Computed values

YGe3 (space group Cmcm), (131) surface by r2SCAN (remark: on (131), next to Ge and Y) -> r2SCAN H2* dissociation barrier 0.64 eV, dissociative adsorption barrier of gas-phase H2 (r2SCAN) 0.43 eV, r2SCAN dissociative adsorption energy of H2 (adjacent fragments) 0.02 eV, ETS for H2 dissociation in r2SCAN 0.43 eV